{"formula": "CaO3Si", "sg": "Imma", "xc": "r2SCAN", "me* along a [mₑ]": 0.41, "electron effective mass me* along the b direction [mₑ]": 0.44, "electron effective mass along the c axis [mₑ]": 0.45}
{"formula": "F6SrTe", "sg": "C2/m", "xc": "r2SCAN", "closest Te–F contact distance [angstrom]": 2.06, "closest Sr–F contact distance [angstrom]": 2.49}